DFT results

- CsSrBi (P4/nmm): MACE-MPA-0+D3(BJ) (machine-learned potential) shear modulus (Hill average) 6.77 GPa, Young's modulus (Hill average) 17.78 GPa, elastic constant C11 25.36 GPa, elastic constant C12 10.28 GPa, elastic constant C13 11.89 GPa, elastic constant C33 23.57 GPa
- BaGd2O3 (C2/m, #12): SevenNet-0 (machine-learned potential) shear modulus (Hill average) 32.76 GPa, Young's modulus (Hill average) 87.77 GPa, Poisson's ratio (Hill average) 0.340, longitudinal speed of sound in a polycrystal 4.085 km/s, transverse speed of sound in a polycrystal 2.012 km/s, elastic Debye temperature 261.1 K
- Co7In (Fm-3m, #225): MACE-MPA-0 (machine-learned potential) shear modulus (Hill average) 79.27 GPa, Young's modulus (Hill average) 207.5 GPa, elastic constant C11 240.3 GPa, elastic constant C12 150.8 GPa, elastic constant C44 116.2 GPa, Poisson's ratio (Hill average) 0.309
- Ti2TaMo3 (Cmmm, #65): EAM (force field) shear modulus (Hill average) 86.07 GPa, Young's modulus (Hill average) 224.9 GPa, Poisson's ratio (Hill average) 0.306, longitudinal speed of sound in a polycrystal 5.698 km/s, transverse speed of sound in a polycrystal 3.011 km/s, elastic Debye temperature 394.0 K